{"compound": "intermetallic Sc₆NiBi₂", "space_group": "P6̄2m, #189", "method": "r2SCAN", "abs(m_spin) on Ni (SOC) [μ_B]": 0.30, "total spin mag. moment incl. SO coupling [μB per formula unit]": 4.32}
{"compound": "RuTeS", "space_group": "P2₁, #4", "method": "r2SCAN+rVV10", "mass density [g/cm^3]": 7.77, "formation energy with respect to competing phases [meV/atom]": 69, "cohesive energy [eV atom⁻¹]": 4.60}